Formula & Space group & Theory & Remark & Result & measured \\
\hline
TaMnIrGa & F-43m, cubic & r2SCAN & - & energy above hull 75 meV/atom; cohesive energy 5.70 eV/atom; density 14.67 g/cm³; formation energy with spin-orbit coupling -0.417 eV/atom & - \\
BaSrNiCu & R3m, rhombohedral & r2SCAN+rVV10 & - & energy above hull 40 meV/atom; cohesive energy 3.29 eV/atom; density 4.60 g/cm³ & - \\
Ba$_2$ZrS$_4$ & Pnma, orthorhombic & r2SCAN+rVV10 & - & energy above hull 103 meV/atom; cohesive energy 5.39 eV/atom; density 3.97 g/cm³ & - \\
CsPrP$_4$O$_{12}$ & P2$_1$, monoclinic & r2SCAN & 4f levels left out & energy above hull 6 meV/atom; density 3.35 g/cm³ & - \\
TeSe & Fddd, orthorhombic & r2SCAN+rVV10 & - & energy above hull 185 meV/atom; cohesive energy 2.43 eV/atom; density 4.17 g/cm³; formation energy with spin-orbit coupling 0.166 eV/atom & - \\
Rb4P21I & Cmcm & r2SCAN+rVV10 & - & energy above hull 0.0 meV/atom; cohesive energy 3.41 eV/atom; density 2.61 g/cm³; formation energy with spin-orbit coupling -0.363 eV/atom & - \\
C$_{14}$H$_{10}$Cl$_2$N$_2$ & P2$_1$/c, monoclinic & r2SCAN+rVV10 & - & energy above hull 355 meV/atom; cohesive energy 5.10 eV/atom; density 1.57 g/cm³ & - \\
PrBr2Cl & P21/m & r2SCAN+rVV10 & 4f levels left out & energy above hull 0.0 meV/atom; density 4.89 g/cm³ & - \\
LaBiO$_4$ & P2$_1$/c, monoclinic & r2SCAN & - & energy above hull 0.0 meV/atom; cohesive energy 5.10 eV/atom; density 7.64 g/cm³; formation energy with spin-orbit coupling -2.095 eV/atom & - \\
RbNaNpBr$_6$ & P-31c, trigonal & r2SCAN+rVV10 & - & energy above hull 24 meV/atom; cohesive energy 3.52 eV/atom; density 4.06 g/cm³; formation energy with spin-orbit coupling -1.761 eV/atom & - \\
KSrFeBr5 & C2/c & r2SCAN+U+rVV10 & - & energy above hull 81 meV/atom; density 3.39 g/cm³ & - \\
SrCdP$_4$O$_{12}$ & P2$_1$/c, monoclinic & r2SCAN & - & energy above hull 0.0 meV/atom; cohesive energy 5.26 eV/atom; density 3.59 g/cm³ & - \\
LiMgInBr6 & P-31c & r2SCAN+rVV10 & - & energy above hull 25 meV/atom; cohesive energy 3.04 eV/atom; density 4.33 g/cm³ & - \\
CsBH4 & P42/nmc & r2SCAN & - & energy above hull 0.0 meV/atom; cohesive energy 3.16 eV/atom; density 2.49 g/cm³ & CsBH4 (phase not stated): density 2.404 g/cm³ (cubic) \\
Cs$_3$Mo$_2$O$_8$H & C2/m, monoclinic & r2SCAN & - & energy above hull 11 meV/atom; cohesive energy 4.87 eV/atom; density 4.14 g/cm³ & - \\
Sr$_5$PbO$_6$ & C2/m, monoclinic & r2SCAN & - & energy above hull 18 meV/atom; cohesive energy 5.07 eV/atom; density 5.95 g/cm³; formation energy with spin-orbit coupling -2.647 eV/atom & - \\